Calculated properties

With r²SCAN+SOC, we obtain for Sc₄AuAg₂In (R3̄m, #166) a cell volume V (hexagonal axes, 24 atoms) of 487.6 Å³. Calculations on C₆H₄F₈N₂O₆ (P1̄, #2) with r²SCAN+D3(BJ) yield a volume of the unit cell of 273.4 Å³ and a number of atoms in the cell of 26. Calculations on zirconium diselenide (ZrSe₂) (P3̄m1, #164) with PBE+D3(BJ) yield a unit cell volume (3 atoms) of 73.03 Å³ and a volume per atom of 24.34 Å³. Calculations on CaIn2Bi2 (I4/mmm) with r²SCAN+rVV10 yield a cell volume V (Z = 2) of 308.4 Å³. With r²SCAN+rVV10, we obtain for TiCuBe₁₂ (Fm3̄c, #226) a volume of the conventional unit cell (Z = 8) of 1011 Å³. Calculations on Hg₅S₂Se₂Te (R3m, #160) with Stillinger-Weber (force field) yield a unit cell volume (hexagonal axes) of 834.8 Å³, a number of formula units Z of 3 and a volume per atom of 27.83 Å³. Calculations on zinc oxide (ZnO) (F4̄3m, #216) with r2SCAN yield a cell volume of 95.06 Å³ and a number of atoms in the cell of 8. Calculations on Pd₃Ag₄Au₄ (Immm, #71) with r2SCAN yield a volume of the conventional unit cell of 365.6 Å³ and a number of atoms in the cell of 22. With PBE, we obtain for Ni₂HfTiO₆ (R3, #146) a volume of the unit cell (hexagonal axes) of 325.7 Å³ and a number of atoms in the cell of 30. With PET-OMAD-S+D3(BJ) (machine-learned potential), we obtain for Mg₂SeCl₂ (P3̄m1, #164) a cell volume V of 102.3 Å³ and a number of atoms in the cell of 5. Calculations on V₃W₂Os₃ (R3̄m, #166) with r2SCAN yield a unit-cell volume (hexagonal axes) of 341.8 Å³ and a number of formula units Z of 3. With PBE, we obtain for HfZrMo2O8 (P2/m) a unit-cell volume of 127.4 Å³, a number of formula units Z of 1 and a volume per atom of 10.62 Å³. With r²SCAN+U, we obtain for Li₂CrCl₄ (Imma, #74) a volume of the conventional unit cell (28 atoms) of 573.2 Å³ and a volume per atom of 20.47 Å³. With r²SCAN+rVV10, we obtain for PbHg₆In₈Te₂₀ (I4̄, #82) a cell volume V (Z = 2) of 2460 Å³ and a volume per atom of 35.14 Å³. With r²SCAN+U, we obtain for VSb₃(PO₄)₆ (P1, #1) a cell volume (Z = 1) of 445.1 Å³ and a volume per atom of 13.09 Å³. With PET-OMat-S (machine-learned potential), we obtain for A15 Nb3Si (Pm-3n) a unit-cell volume of 134.8 Å³ and a number of atoms in the cell of 8. With HSE06+D3, we obtain for Li₃(CO₃)(OH) (P2₁/c, #14) a volume of the conventional unit cell of 312.8 Å³ and a number of formula units Z of 4. Calculations on MnCo₂Pd₉ (P4/mmm, #123) with r2SCAN yield a unit cell volume of 173.3 Å³ and a number of atoms in the cell of 12. With MEAM (force field), we obtain for CuPt₄ (I4/m, #87) a unit cell volume of 145.4 Å³ and a number of atoms in the cell of 10. Calculations on LaCd3PSe3 (R3m) with r²SCAN+rVV10 yield a unit-cell volume (hexagonal axes, Z = 3) of 672.0 Å³. Calculations on Ga₄PAs₃ (P4̄m2, #115) with GFN1-xTB (tight binding) yield a cell volume of 189.2 Å³ and a number of formula units Z of 1. With SevenNet-0 (machine-learned potential), we obtain for Ta₃VO₈ (C222, #21) (remark: doubtful: it relaxed to a cell whose proportions differ from the given one's by over 8%) a unit cell volume of 317.2 Å³ and a number of atoms in the cell of 24. Calculations on Hf₂In₂N (P6₃/mmc, #194) with r²SCAN+rVV10 yield a conventional cell volume of 184.6 Å³ and a number of atoms in the cell of 10. Calculations on Mo2RuNi (I4/mmm) with BLYP yield a unit cell volume (8 atoms) of 117.1 Å³. With r²SCAN+rVV10, we obtain for Tl2PbSnS4 (P21212) a volume of the unit cell (16 atoms) of 432.8 Å³ and a volume per atom of 27.05 Å³. Calculations on PbGe₃Si₁₄C₂ (Pm, #6) with PET-MAD-S 1.6 (machine-learned potential) yield a volume of the conventional unit cell of 389.5 Å³, a number of formula units Z of 1 and a volume per atom of 19.48 Å³. Calculations on BaPtTeS₆ (P312, #149) with PET-OMat-S (machine-learned potential) yield a unit-cell volume (Z = 1) of 244.9 Å³. Calculations on ZnMn₄Se₈ (F4̄3m, #216) with r2SCAN yield a unit cell volume of 1137 Å³ and a number of atoms in the cell of 52. With r2SCAN, we obtain for GdBiO₃ (P4₂/m, #84) a cell volume of 1082 Å³, a number of formula units Z of 12 and a volume per atom of 18.04 Å³. Calculations on double perovskite Ba₂ScNbO₆ (Fm3̄m, #225) with r²SCAN+rVV10 yield a volume of the conventional unit cell (40 atoms) of 554.4 Å³. Calculations on Tl₂Ga₂S₃Se (Pm, #6) with PET-MAD-S 1.6 (machine-learned potential) yield a unit-cell volume (8 atoms) of 194.0 Å³ and a volume per atom of 24.25 Å³. Calculations on copper (Cu) with PBEsol yield a cell volume of 44.88 Å³ and a number of atoms in the cell of 4.